Simulation summary

r2SCAN predicts that ScZrInN in P63mc has a volume of the unit cell (Z = 2) of 138.5 Å³ and a volume per atom of 17.31 Å³.
PBE gives vanadium tungsten boride (VWB4) in P-6m2 a volume of the unit cell of 105.8 Å³, a number of formula units Z of 2 and a volume per atom of 8.814 Å³.
SevenNet-0 (machine-learned potential) gives ZrSi3O8 in P-4m2 a volume of the unit cell of 244.7 Å³, a number of atoms in the cell of 12 and a volume per atom of 20.39 Å³.
PET-OMAD-S (machine-learned potential) predicts that SrAuPdSi2 in I-4m2 has a volume of the unit cell (Z = 2) of 186.0 Å³ and a volume per atom of 18.60 Å³.
LDA gives In2GaAlSbAs3 in Cm a volume of the unit cell (16 atoms) of 421.4 Å³.
LDA predicts that stannite Ag2ZnSnS4 has a volume of the unit cell (16 atoms) of 350.6 Å³ and a volume per atom of 21.91 Å³.
PET-OMAD-S (machine-learned potential) gives antiperovskite Sr3SnO in Pm-3m a volume of the unit cell of 131.9 Å³ and a number of formula units Z of 1.
r2SCAN gives the Y-Ir compound Y3Ir in Pnma a volume of the unit cell (Z = 4) of 434.7 Å³.
PBEsol gives monoclinic ZrO2 in P21/c a volume of the unit cell (Z = 4) of 139.5 Å³ and a volume per atom of 11.63 Å³.
BEEF-vdW predicts that K6B2AsP3 in P1 has a volume of the unit cell of 369.8 Å³, a number of formula units Z of 1 and a volume per atom of 30.81 Å³.
r2SCAN predicts that Hf2Ni2Sn in P42/mnm has a volume of the unit cell of 332.2 Å³, a number of atoms in the cell of 20 and a volume per atom of 16.61 Å³.
r2SCAN predicts that Li4SrAs2 in R-3m has a volume of the unit cell (hexagonal axes) of 401.8 Å³ and a number of atoms in the cell of 21.
HSE06 predicts that zirconium titanium aluminum phosphide (ZrTi5AlP2) in Amm2 has a volume of the unit cell of 290.1 Å³, a number of formula units Z of 2 and a volume per atom of 16.12 Å³.
r²SCAN+U+rVV10 gives manganese ruthenium bromide (MnRuBr6) in P312 a volume of the unit cell (Z = 1) of 219.3 Å³.
LDA gives Ca3SO6 in P21/m a volume of the unit cell (20 atoms) of 258.5 Å³.
r²SCAN+rVV10 gives thorium tin fluoride (ThSnF8) in Pmm2 a volume of the unit cell of 150.7 Å³ and a number of formula units Z of 1.
r2SCAN predicts that KAuS2O8 in P-1 has a volume of the unit cell (12 atoms) of 167.7 Å³.
r²SCAN+rVV10 gives Na3BP2 in C2/c a volume of the unit cell (24 atoms) of 533.8 Å³.
PET-MAD-S 1.6 (machine-learned potential) gives Ag in Fm-3m a volume of the unit cell (4 atoms) of 69.85 Å³ and a volume per atom of 17.46 Å³.
r²SCAN+rVV10 gives monoclinic SrBiO3 a volume of the unit cell of 306.4 Å³, a number of atoms in the cell of 20 and a volume per atom of 15.32 Å³.
r2SCAN gives L12 TiIr3 a volume of the unit cell of 57.12 Å³ and a number of formula units Z of 1.
r²SCANh gives MgTc(BO3)2 in R-3 a volume of the unit cell (hexagonal axes) of 277.8 Å³ and a number of formula units Z of 3.
r²SCAN+rVV10 predicts that the Zr-Ta-Zn compound ZrTaZn4 in F-43m has a volume of the unit cell (24 atoms) of 368.0 Å³.
r2SCAN gives the Ta-Mn-Ga compound TaMnGa in Imma a volume of the unit cell of 178.3 Å³ and a number of formula units Z of 4.
PBEsol gives the Ti-In compound Ti7In4 in R-3m a volume of the unit cell (hexagonal axes, 33 atoms) of 614.1 Å³.
Stillinger-Weber (force field) predicts that CdZn2SeTe2 in I-4m2 has a volume of the unit cell (Z = 2) of 337.6 Å³ and a volume per atom of 28.13 Å³.
r2SCAN gives anti-Ruddlesden-Popper Sr4Sb2O in I4/mmm a volume of the unit cell (14 atoms) of 429.1 Å³.
PBEsol predicts that GeHf3O8 in P2/m has a volume of the unit cell (12 atoms) of 141.5 Å³ and a volume per atom of 11.79 Å³.
r²SCAN+rVV10 gives LiHg22Cd8CmS32 in P-42m a volume of the unit cell of 1628 Å³ and a number of atoms in the cell of 64.
r2SCAN predicts that the Zr-Au-Zn compound ZrAuZn in P63/mmc has a volume of the unit cell of 105.1 Å³ and a number of formula units Z of 2.
r²SCANh predicts that ScAu in Pm-3m has a volume of the unit cell of 38.68 Å³ and a number of atoms in the cell of 2.
PBEsol predicts that Ba2InO3Br in P4/nmm has a volume of the unit cell of 275.1 Å³, a number of atoms in the cell of 14 and a volume per atom of 19.65 Å³.